[r²SCAN+rVV10] rhombohedral PuHBrCl (No. 160): electron density of states mass = 23 m_e, effective density of conduction states at 300 K = 2.7e+21 per cm³, distance to the next conduction band of its spin = 0.00 eV, hole mass = 34 m_e, hole density of states mass = 18 m_e, effective density of valence states at 300 K = 1.9e+21 per cm³
[SCAN+rVV10] HfMoNb (P3m1): formation energy = -0.05 eV per atom
[r²SCAN] orthorhombic Y3Mg2RhIr2Sn (No. 38): field gradient Vzz (Sn) = 2.39 ×10²¹ V/m², field gradient's asymmetry (Sn) = 0.92
[r²SCAN with HSE06 band edges] As2O5 (P41212), Ge on As's site, site 4a at 0.1 0.1 0: emission width at 300 K (electron capture at charge 0) = 0.74 eV
[r²SCAN] rhombohedral SrCa2Zn2Ga2 (No. 166): electrons per atom (filled shells, Zn 3d) = 10, band centre from the Fermi level (filled shells, Zn 3d) = -7.30 eV, electrons per atom (filled shells, Ga 4s) = 1.6, band centre from the Fermi level (filled shells, Ga 4s) = -6.09 eV, electrons per atom (filled shells, Ga 4p) = 3.7, band centre from the Fermi level (filled shells, Ga 4p) = -1.57 eV
[r²SCAN+U shifted to the HSE06 gap] monoclinic CsAcCoO4 (No. 11): refractive index at 589 nm (along b) = 1.92, refractive index at 589 nm (nearly perpendicular to the ab plane) = 1.93, refractive index at 589 nm (at 5° from a) = 2.05
[HSE06 with spin–orbit coupling] tetragonal BaY2PdO5 (No. 127), hole carriers: Seebeck coefficient at 300 K (doping 1e+18 per cm³) = 688 μV/K, Seebeck coefficient at 300 K (doping 1e+19 per cm³) = 491 μV/K, Seebeck coefficient at 300 K (doping 1e+20 per cm³) = 306 μV/K, Seebeck coefficient at 300 K (doping 1e+21 per cm³) = 164 μV/K
[r²SCAN with spin–orbit coupling] TbOCl (P4/nmm), electrons: Seebeck coefficient at 300 K (doping 1e+18 per cm³) = -410 μV/K, Seebeck coefficient at 300 K (doping 1e+19 per cm³) = -218 μV/K, Seebeck coefficient at 300 K (doping 1e+20 per cm³) = -73 μV/K, Seebeck coefficient at 300 K (doping 1e+21 per cm³) = -81 μV/K
[LDA] trigonal NbSn2Se2Te4 (No. 156) (remark: doubtful: it includes the strain energy of another functional's geometry): formation energy = -0.19 eV per atom
[r²SCAN+rVV10] monoclinic Cs3KNp2Se6 (No. 12): distance to the next valence band of its spin = 0.03 eV
[r²SCAN] Y2Pd2Sn (P4/mbm): electrons per atom (filled shells, Sn 5p) = 2.9, band centre from the Fermi level (filled shells, Sn 5p) = -2.62 eV
[r²SCAN] monoclinic MgZnHfTiN4 (No. 10), +1.2% equibiaxial strain in (001): calculated band gap = 1.10 eV
[r²SCAN+rVV10] monoclinic K5SrTaP4 (No. 9): field gradient Vzz (Sr) = -6.44 ×10²¹ V/m², field gradient's asymmetry (Sr) = 0.51, quadrupole coupling size (Sr) = 47.5 MHz, highest NQR line (Sr) = 7.74 MHz, field gradient Vzz (Ta) = 3.70 ×10²¹ V/m², field gradient's asymmetry (Ta) = 0.73
[r²SCAN] rhombohedral Ba2Ta15O32 (No. 148), calculated at 600 K: frequency below which heat is carried (50%) = 41 cm-1, frequency below which heat is carried (90%) = 163 cm-1
[r²SCAN] tetragonal V4Ru5In (No. 123): shear modulus = 94.4 GPa, Young's modulus = 248 GPa, Poisson ratio = 0.32, density = 9.73 g/cm³, hydrostatic bulk modulus = 224 GPa, universal anisotropy index = 0.15
[r²SCAN] orthorhombic ZnSiN2: elastic constant (C44) = 120 GPa, elastic constant (C55) = 102 GPa, elastic constant (C66) = 134 GPa
[r²SCAN+rVV10] orthorhombic antimony trisulfide (100)/cubic lanthanum hafnate (110) interface: work of separation = 0.63 J/m², shortest distance across = 2.17 Å, interface dipole = 1.00 eV
[r²SCAN] VW3Cr4 (P4/mmm): permittivity at 633 nm (ε1) = 5.6, permittivity at 633 nm (ε2) = 36
[r²SCAN] BaCu4As2 (Cmmm), +1.2% biaxial strain in the (100) plane: lowest optical phonon at the zone centre (negative if imaginary) = 36.65 cm⁻¹
[r²SCAN] Y3Rh2IrZn3 (P-62m): width of hyperbolic range = 0.00 eV, mean interband ε2 from 800 to 2500 nm = 42
[r²SCAN+rVV10] rhombohedral NbTe2 (No. 160): wavelength (dip in reflectance) = 450 nm, reflectance (dip in reflectance) = 36 %
[r²SCAN] NiCu5Zn2 (Pbam): states at the Fermi level = 0.37 per eV per atom
[r²SCAN] orthorhombic SrHo2S4 (No. 62): mean Bader basin volume (Sr) = 18.8 Å³, mean Bader basin volume (Ho) = 15.2 Å³, mean Bader basin volume (S) = 30.1 Å³
[r²SCAN+rVV10] CuHgSBr (Pmma): energy above hull = 26 meV/atom, cohesive energy = 2.72 eV/atom, density = 6.65 g/cm³, formation energy with spin-orbit coupling = -0.366 eV/atom; vs experiment: CuHgSBr (orthorhombic): density = 6.57 g/cm³ (298 K, experimental density)